Simulation summary

- ZrSiO4 in Cmmm, no. 65: r2SCAN+rVV10 calculated band gap 1.92 eV; vs experiment: ZrSiO4 (amorphous): band gap 6.0 eV
- SrAcMo2O8 in I-4m2, no. 119: HSE06 calculated band gap 1.22 eV
- Cs3AgAuI in I4/mmm, no. 139: PBEsol calculated band gap 0.77 eV
- C6H6IN in P32, no. 145: HSE06 calculated band gap 4.02 eV
- Zr2N2Te in P63/mmc, no. 194: r2SCAN calculated band gap 0.00 eV
- CuN3 in I41/amd, no. 141: HSE06+D3 calculated band gap 2.71 eV; vs experiment: CuN3 (I41/a): band gap 4.17 eV
- AlN in P42/mnm, no. 136, uniaxially strained by -3% along [110]: PBEsol+D3(BJ) calculated band gap 3.95 eV; vs experiment: unstrained AlN (P63mc): band gap 6.0 eV (direct)
- BiAl0.25Fe0.75O3 in R3c, no. 161, random substitutional alloy: HSE06 calculated band gap 3.39 eV